First-principles data

Lu2ZnTiO6 in R-3 was studied in GGA-PBEsol, where its Debye temperature from elastic constants equals 397.5 K. Sc4RhPd2In in R-3m, #166 was studied in r²SCAN, where its ΔH_f equals -0.8 eV atom⁻¹. Cs4Rb2BiSb in P-6m2, #187 was studied in r2SCAN + spin-orbit coupling, where its r2SCAN gap with SOC equals 0.15 eV. BaCaLaSbO6 in P-1, #2 was studied in r²SCAN, where its electronic dielectric constant equals 3.90, its ε_ionic equals 19.7, its refractive index equals 1.98, its birefringence δ equals 0.032, its reflectivity below the band gap equals 0.107 and its high-frequency polarizability α_∞ equals 17.9 Å³ per formula unit.